DFT results

formula, method, remark, electronic permittivity of the film's bulk crystal along the normal
"P4mm BaTiO3(100), distorted by relaxation, on P63/mmc Ti(10-11)", r²SCAN+rVV10, this method missed its lab check, 5.81